Computed values

Formula & Space group & Method & Result \\
\hline
In$_2$Pd$_4$MgSc & R-3m & r2SCAN & cell volume V (hexagonal axes) 409.0 Å³; number of formula units Z 3 \\
Zn$_2$Sb$_2$Te$_5$ & R-3m & HSEsol & volume of the conventional unit cell (hexagonal axes) 827.0 Å³; number of formula units Z 3 \\
ErPO$_4$ & I4$_1$/amd & rev-vdW-DF2 & unit-cell volume (Z = 4) 281.8 Å³ \\
Ge & - & PET-OMAD-S (machine-learned potential) & unit-cell volume (8 atoms) 182.4 Å³; volume per atom 22.80 Å³ \\
Rb$_2$Ge$_5$S$_{11}$ & P1 & r²SCAN+rVV10 & unit cell volume 441.4 Å³; number of formula units Z 1 \\
EuCu4Ga2 & I4/mcm & PBE+U & cell volume V (Z = 4) 466.2 Å³ \\
cubic CsPbCl3 & Pm-3m & vdW-DF2 & conventional cell volume (5 atoms) 194.7 Å³; volume per atom 38.94 Å³ \\
AlZnGeN$_3$ & Pna2$_1$ & r2SCAN & unit cell volume (Z = 8) 529.0 Å³ \\